Computed values

Within r²SCAN, Li2TiOsO6 in R3 is found to have a field gradient Vzz (Ti) of -0.76 ×10²¹ V/m², a field gradient's asymmetry (Ti) of 0.77, a quadrupole coupling size (Ti) of 4.57 MHz and a highest NQR line (Ti) of 0.918 MHz.

Rb5ErHfMo6O24 in R-3c was studied in r²SCAN, where its field gradient Vzz (Hf) equals -1.85 ×10²¹ V/m², its field gradient's asymmetry (Hf) equals 0.00, its quadrupole coupling size (Hf) equals 151 MHz, its highest NQR line (Hf) equals 32.3 MHz, its field gradient Vzz (Mo) equals 3.42 ×10²¹ V/m² and its field gradient's asymmetry (Mo) equals 0.22.

La$_{3}$N$_{2}$Br$_{3}$ in Cmcm, no. 63 was studied in r²SCAN+rVV10, where its field gradient Vzz (N) equals -0.75 ×10²¹ V/m², its field gradient's asymmetry (N) equals 0.83, its quadrupole coupling size (N) equals 0.371 MHz and its highest NQR line (N) equals 0.355 MHz.

wurtzite AlP in P63mc was studied in r²SCAN, where its field gradient Vzz (Al) equals 0.10 ×10²¹ V/m², its field gradient's asymmetry (Al) equals 0.00, its quadrupole coupling size (Al) equals 0.353 MHz, its highest NQR line (Al) equals 0.106 MHz, its field gradient Vzz (P) equals 0.31 ×10²¹ V/m² and its field gradient's asymmetry (P) equals 0.00.

Pb2TmSbO6 in C2/m was studied in r²SCAN, where its field gradient Vzz (Pb) equals -5.87 ×10²¹ V/m² and its field gradient's asymmetry (Pb) equals 0.52.

MoThTe$_{2}$O$_{9}$ in C2/c, no. 15 was studied in r²SCAN, where its field gradient Vzz (Th) equals 23.1 ×10²¹ V/m², its field gradient's asymmetry (Th) equals 0.80, its quadrupole coupling size (Th) equals 1736 MHz, its highest NQR line (Th) equals 474 MHz, its field gradient Vzz (Mo) equals 7.01 ×10²¹ V/m² and its field gradient's asymmetry (Mo) equals 0.26.

GaNbTa$_{6}$ in Pm$\bar{3}$, no. 200 was studied in r²SCAN, where its field gradient Vzz (Ta) equals -23.4 ×10²¹ V/m², its field gradient's asymmetry (Ta) equals 0.61, its quadrupole coupling size (Ta) equals 1790 MHz, its highest NQR line (Ta) equals 369 MHz, its field gradient Vzz (Nb) equals 0.00 ×10²¹ V/m² and its field gradient Vzz (Ga) equals 0.00 ×10²¹ V/m².

MgRb$_{2}$H$_{3}$F in Immm, no. 71 was studied in r²SCAN, where its field gradient Vzz (Rb) equals 0.88 ×10²¹ V/m², its field gradient's asymmetry (Rb) equals 0.63, its quadrupole coupling size (Rb) equals 2.83 MHz, its highest NQR line (Rb) equals 1.50 MHz, its field gradient Vzz (Mg) equals -1.16 ×10²¹ V/m² and its field gradient's asymmetry (Mg) equals 0.04.